NpSbTe [P4/nmm]
functional: HSE06 hybrid DFT
calculated bandgap energy: 0.0 eV

hexagonal InAu₂Sb [P6̄m2], (112̄0) face, film 6.5 angstroms in thickness
functional: DFT-LDA
remark: doubtful
density of states within about 0.2 eV of the Fermi energy: 0.593 states/eV per atom

orthorhombic Gd₂UO₆ [Immm]
functional: r2SCAN meta-GGA
E_hull: 0.0 meV atom⁻¹
cohesive energy: 7.07 eV/atom
density: 9.29 g cm⁻³
ΔE_f with SOC: -3.695 eV/atom

rhombohedral Sr₂SbCl [R3̄m]
functional: DFT (PBEsol)
remark: doubtful
conduction-band effective mass: 0.39 m0

HgCdTe2 [P-4m2], (001) surface, ending in half a plane of Hg over Te
functional: r²SCAN+rVV10
calculated surface bandgap E_g: 0.30 eV

tetragonal Hf₄ZnGa₁₁ [P4mm]
functional: r2SCAN meta-GGA
Im ε_inter at ħω = 0.5 eV: 33
Im ε_inter at ħω = 0.75 eV: 26
Im ε_inter at ħω = 1 eV: 27
Im ε_inter at ħω = 1.25 eV: 31
Im ε_inter at ħω = 1.5 eV: 31
Im ε_inter at ħω = 2 eV: 36

hexagonal erbium disilicide
functional: r2SCAN meta-GGA
remark: not the ground state
total magnetic moment per atom: 0.9 μB per atom

rhombohedral ZrNb₃O₆ [R3̄]
functional: r2SCAN meta-GGA
rms vibrational amplitude of zirconium in the c direction at 298 K: 0.058 angstrom
r.m.s. amplitude of thermal vibration of Zr transverse to the c-axis at T = 298 K: 0.058 angstrom
rms vibrational amplitude of niobium in the c direction at 298 K: 0.053 angstrom
r.m.s. amplitude of thermal vibration of Nb transverse to the c-axis at T = 298 K: 0.056 angstrom
rms vibrational amplitude of oxygen in the c direction at 298 K: 0.075 angstrom
r.m.s. amplitude of thermal vibration of O transverse to the c-axis at T = 298 K: 0.075 angstrom

orthorhombic Y₃Mg₂RhPt₂Zn [Amm2]
functional: r2SCAN meta-GGA
E_f: -0.9 eV/atom

tetragonal La₄Co₂Rh [I4̄2d]
functional: r2SCAN meta-GGA
Im ε_inter at ħω = 0.5 eV: 55
Im ε_inter at ħω = 0.75 eV: 55
Im ε_inter at ħω = 1 eV: 43
Im ε_inter at ħω = 1.25 eV: 42
Im ε_inter at ħω = 1.5 eV: 40
Im ε_inter at ħω = 2 eV: 28

orthorhombic Zr₂MoSi₆ [C222]
functional: PET-OMat-S (machine-learned potential)
K_0: 140 GPa

rhombohedral Sc₂Co₃Ir [R3̄m], (011̄2) face, a half layer of Co termination above Sc
functional: r2SCAN meta-GGA
change in distance of the outermost Co atoms from the slab midplane on relaxation: -0.18 angstrom

triclinic TeSO₅ [P1̄]
functional: HSE06 hybrid DFT
calculated bandgap energy: 4.9 eV

MgZn2Se3 [Cc]
functional: r2SCAN meta-GGA
max. EO coefficient r_ij: 2.23 pm/V
(n³r)_max: 29.5 pm/V
largest n³r divided by the dielectric constant along the field: 3.46 pm/V

Be7HgPo4Te4 [C2]
functional: r2SCAN meta-GGA
E_f: -0.3 eV/atom

hexagonal BaPt₂In [P6₃/mmc]
functional: r2SCAN meta-GGA
density of states at the Fermi energy including spin-orbit interaction: 0.40 per eV per atom

tetragonal YVGe [P4/nmm]
functional: r2SCAN meta-GGA
unscreened Drude ħω_p: 3.08 eV
smallest principal Drude plasma energy ħω_p: 1.75 eV
lowest-energy plasmon: 16.18 eV
α_s (opaque sample): 50 %
fraction of daylight transmitted by a 10-nm-thick film: 24 %
spectral extent of optical hyperbolicity: 0.00 eV

MnPt9In2 [P4/mmm]
functional: r²SCAN + SOC
MAE density: -0.83 MJ/m³
magnetic anisotropy ΔE: -0.98 meV per magnetic atom
spin contribution to the magnetization: 0.28 T

rhombohedral Li₂CaP₂O₇ [R32]
functional: r2SCAN meta-GGA
average Bader volume of Li: 3.4 Å³
average Bader volume of Ca: 12.5 Å³
average Bader volume of P: 2.8 Å³
average Bader volume of O: 17.9 Å³

CaFeIn [P4mm]
functional: r2SCAN meta-GGA
density: 4.97 g cm⁻³
E_hull (compound itself excluded from the hull): 181 meV atom⁻¹
cohesive energy: 3.26 eV/atom
DOS at the Fermi level: 0.65 per eV per atom

Bi3FeMo2O12 [C2/c]
functional: r²SCAN+U
number of electrons in occupied 4d states per Mo atom: 3.4
occupied Mo 4d band center relative to the valence band maximum: -4.37 eV
number of electrons in occupied 2p states per O atom: 4.9
occupied O 2p band center relative to the valence band maximum: -2.66 eV

PdCu on SiGe(001)
functional: r²SCAN with HSE06 band edges
remark: this method failed its lab check
Schottky barrier Φ_n: 0.70 eV
Schottky barrier Φ_p: 0.33 eV

Ca2GeSi [Amm2]
functional: r2SCAN meta-GGA
density: 3.12 g cm⁻³
E_hull (compound itself excluded from the hull): 6 meV atom⁻¹
cohesive energy: 3.86 eV/atom
DOS at the Fermi level: 0.36 per eV per atom

BaTeS3 [Pnma], at 300 K
functional: r²SCAN+rVV10
cubic-to-harmonic force ratio in percent at classical thermal displacements: 19
four-phonon scattering as a percentage of all scattering of heat-carrying phonons: 17
percentage of κ_lat carried by phonon coherences: 23